{"formula": "TiTe", "sg": "Cmcm", "xc": "r2SCAN", "density of states N(E) averaged over approximately E_F ± 0.4 eV [states/eV per atom]": 0.686}
{"formula": "CuIn", "sg": "I4/m, #87", "case": "neutral vacancy on the indium sublattice, 24-atom cell", "xc": "r2SCAN", "density of states N(E) averaged over approximately E_F ± 0.4 eV [states/eV per atom]": 0.378}
{"formula": "ZrSe", "sg": "Cmcm, #63", "xc": "PBEsol", "density of states N(E) averaged over approximately E_F ± 0.4 eV [states/eV per atom]": 0.371}
{"formula": "Ni5Ge3", "sg": "P6_3/mcm, #193", "case": "neutral vacancy on the nickel sublattice (8-fold site), 32-atom cell", "xc": "r2SCAN", "density of states N(E) averaged over approximately E_F ± 0.4 eV [states/eV per atom]": 0.406}
{"formula": "MoVS2Se2", "sg": "P-6m2, #187", "case": "aluminum dopant on a molybdenum site, 1 in 4", "xc": "r2SCAN+D3(BJ)", "density of states N(E) averaged over approximately E_F ± 0.4 eV [states/eV per atom]": 0.471, "spin polarization ratio near the Fermi energy [%]": -5.80, "net spin magnetic moment per cell [μB]": 4.205, "highest spin moment of any atom [μB]": 1.124}
{"formula": "Sr4TiCoO8", "sg": "Cmmm, #65", "case": "at 4 GPa", "xc": "PBEsol", "density of states N(E) averaged over approximately E_F ± 0.4 eV [states/eV per atom]": 0.320, "spin polarization ratio near the Fermi energy [%]": -70.93, "highest spin moment of any atom [μB]": 0.687}
{"formula": "ordered Hf0.5Zr0.5Ir2Zn", "sg": "P4/mmm, #123", "case": "tantalum dopant on a zirconium site, 1 in 4", "xc": "r2SCAN+SOC", "remark": "doubtful", "density of states N(E) averaged over approximately E_F ± 0.4 eV [states/eV per atom]": 0.365}
{"formula": "Ga2NAs", "sg": "Pmc2_1, #26", "case": "neutral antisite arsenic on the gallium sublattice (site 2 of 2), 32-atom cell", "xc": "HSE06", "density of states N(E) averaged over approximately E_F ± 0.4 eV [states/eV per atom]": 0.006}
{"formula": "IrAl3", "sg": "P63/mmc", "xc": "rSCAN", "density of states N(E) averaged over approximately E_F ± 0.4 eV [states/eV per atom]": 0.195}
{"formula": "Ag7In3", "sg": "P-1, #2", "case": "neutral vacancy on the silver sublattice (site 1 of 4), 30-atom cell", "xc": "HISS", "density of states N(E) averaged over approximately E_F ± 0.4 eV [states/eV per atom]": 0.250}
{"formula": "HfW4Se10", "sg": "P-3m1, #164", "xc": "LDA", "density of states N(E) averaged over approximately E_F ± 0.4 eV [states/eV per atom]": 0.460}
{"formula": "Hf3Zr9Mo3C14F", "sg": "Cm", "xc": "r2SCAN-L", "density of states N(E) averaged over approximately E_F ± 0.4 eV [states/eV per atom]": 0.275}
{"formula": "AuCuNi3Sn2", "sg": "P1", "case": "neutral Sn-on-Au antisite, 35-atom cell", "xc": "PBEsol", "density of states N(E) averaged over approximately E_F ± 0.4 eV [states/eV per atom]": 0.653}
{"formula": "MoSi2-type Ti2Zn", "xc": "PBEsol", "density of states N(E) averaged over approximately E_F ± 0.4 eV [states/eV per atom]": 0.930}
{"formula": "Sr2PtZn", "sg": "Amm2", "xc": "BLYP", "density of states N(E) averaged over approximately E_F ± 0.4 eV [states/eV per atom]": 0.536}
{"formula": "YAgAl", "sg": "P31m", "case": "Mg substituting for Ag (next to 6 Al and 3 Y), 1 in 9", "xc": "r2SCAN+rVV10", "density of states N(E) averaged over approximately E_F ± 0.4 eV [states/eV per atom]": 0.527}
{"formula": "Ta3Mo2WB6", "sg": "C2", "xc": "PBEsol", "density of states N(E) averaged over approximately E_F ± 0.4 eV [states/eV per atom]": 0.343, "VRH shear modulus G [GPa]": 209.4, "modulus of elasticity (Hill average) [GPa]": 515.6, "highest Γ-point phonon frequency of the simulation cell [cm⁻¹]": 692.4, "energy of mixing ΔE_mix (reference states: TaMoB2 and TaWB2, both in space group Amm2) [meV per atom]": -1.414, "ν_VRH": 0.232}
{"formula": "TiCu3Te3Se", "sg": "R3m, #160", "case": "iodine dopant on a tellurium site, 1 in 12", "xc": "r2SCAN+SOC", "density of states N(E) averaged over approximately E_F ± 0.4 eV [states/eV per atom]": 0.563}
{"formula": "C15 NdIr2", "xc": "MS-B86bl", "density of states N(E) averaged over approximately E_F ± 0.4 eV [states/eV per atom]": 1.655, "spin polarization ratio near the Fermi energy [%]": 63.74, "highest spin moment of any atom [μB]": 2.920}
{"formula": "ordered Zr0.5Ti0.5N", "sg": "I4_1/amd, #141", "case": "neutral vacancy on the nitrogen sublattice, 32-atom cell", "xc": "HSE06", "density of states N(E) averaged over approximately E_F ± 0.4 eV [states/eV per atom]": 0.337}
{"formula": "CrPt5P", "sg": "P4/mmm, #123", "case": "spins parallel", "xc": "LDA", "density of states N(E) averaged over approximately E_F ± 0.4 eV [states/eV per atom]": 0.736, "spin polarization ratio near the Fermi energy [%]": 72.27, "highest spin moment of any atom [μB]": 2.833}
{"formula": "BiSb3S3", "sg": "R-3m, #166", "case": "+2% biaxial strain in the (0001) plane, other dimensions held", "xc": "HSE06+D3(BJ)", "density of states N(E) averaged over approximately E_F ± 0.4 eV [states/eV per atom]": 0.072}
{"formula": "WPd12Sn3", "sg": "P4/mmm, #123", "case": "platinum dopant on a palladium site (site 3 of 5), 8.33% Pt", "xc": "BEEF-vdW", "density of states N(E) averaged over approximately E_F ± 0.4 eV [states/eV per atom]": 0.521}
{"formula": "ordered SnSSe0.75Te0.25", "sg": "P3m1, #156", "xc": "r2SCAN+rVV10", "density of states N(E) averaged over approximately E_F ± 0.4 eV [states/eV per atom]": 0.158}